Simulation summary

In4PAsSb2 (space group P3m1, No. 156)
functional: DFT (LDA)
unit cell volume: 240.7 Å³
number of atoms in the cell: 8

Ru5Rh (space group C2/m)
functional: DFT-PBEsol
unit cell volume (24 atoms): 320.3 Å³

RbCaRh4P4 (space group P4/mmm)
functional: DFT-r2SCAN
unit cell volume: 184.3 Å³
number of formula units Z: 1

Zn2As2O7 (space group C2/c)
functional: DFT-HSE06
unit cell volume (Z = 12): 1639 Å³

Bi2CdNpO8 (bismuth cadmium neptunium oxide) (space group Cmmm, No. 65)
functional: DFT-r2SCAN
unit cell volume: 355.7 Å³
number of formula units Z: 2
volume per atom: 14.82 Å³

AgPd4Se8 (space group F-43m)
functional: DFT-r2SCAN
unit cell volume (Z = 4): 1197 Å³
volume per atom: 23.01 Å³

Pb2Ge2S3Se3 (space group C2/m, No. 12)
functional: rev-vdW-DF2
unit cell volume: 489.5 Å³
number of atoms in the cell: 20
volume per atom: 24.47 Å³

Nb3AsP2 (space group C2)
functional: DFT-PBEsol
unit cell volume: 385.9 Å³
number of atoms in the cell: 24

V-Mo compound VMo3 (space group Cmmm, No. 65)
functional: DFT-PBEsol
unit cell volume (Z = 2): 118.1 Å³

Hf5ZrO2 (hafnium zirconium oxide) (space group C2, No. 5)
functional: DFT-r2SCAN
unit cell volume: 274.5 Å³
number of atoms in the cell: 16

cubic LaFeO3 (space group Pm-3m)
functional: TM
remark: doubtful
unit cell volume: 56.48 Å³
number of atoms in the cell: 5

Sc-Co-Al-Sn compound Sc3CoAl3Sn2 (space group P-62m, No. 189)
functional: DFT-r2SCAN
unit cell volume: 170.6 Å³
number of formula units Z: 1